Crystal & Space group & Method & Result \\
\hline
MgRh2In2 & Imma & DFT-r2SCAN & unit-cell volume 375.4 Å³; number of formula units Z 4; volume per atom 18.77 Å³ \\
CuAu$_4$ & I4/mmm, no. 139 & EAM (force field) & unit cell volume 159.7 Å³; number of atoms in the cell 10; volume per atom 15.97 Å³ \\
TlH$_5$P$_2$O$_8$ & C2/c, no. 15 & DFT-r2SCAN & unit cell volume 744.3 Å³; number of formula units Z 4 \\
Al$_2$FeNb$_6$ & P$\bar{6}$2m, no. 189 & DFT-r2SCAN & volume of the conventional unit cell 151.7 Å³; number of formula units Z 1 \\
BaKPS$_4$ & Pnma, no. 62 & r2SCAN+rVV10 & unit-cell volume 765.8 Å³; number of atoms in the cell 28 \\
RuAgLaO$_4$ & Pmc2$_1$, no. 26 & DFT-r2SCAN & volume of the conventional unit cell (Z = 4) 400.7 Å³; volume per atom 14.31 Å³ \\
ordered Ca$_{0.5}$Sr$_{0.5}$Se$_{0.5}$Te$_{0.5}$ & R3m, no. 160 & SCAN+rVV10 & volume of the conventional unit cell (hexagonal axes, 12 atoms) 376.1 Å³; volume per atom 31.34 Å³ \\
Al$_4$Rh$_2$Co & P4/mmm, no. 123 & DFT-r2SCAN & volume of the conventional unit cell (7 atoms) 99.26 Å³; volume per atom 14.18 Å³ \\